DFT (r2SCAN) run on Sc2Pt2GeSi3 (Cm) finished: scandium 3d density of states at the Fermi energy per eV per scandium atom = 0.42, platinum 5d density of states at the Fermi energy per eV per platinum atom = 0.16, germanium 4s density of states at the Fermi energy per eV per germanium atom = 0.019, germanium 4p density of states at the Fermi energy per eV per germanium atom = 0.17, silicon 3p density of states at the Fermi energy per eV per silicon atom = 0.13